When Ag2GaAlO4 [Pnnm] is calculated with r²SCAN, the volume of the conventional unit cell is 183.8 Å³, the number of formula units Z is 2 and the volume per atom is 11.49 Å³.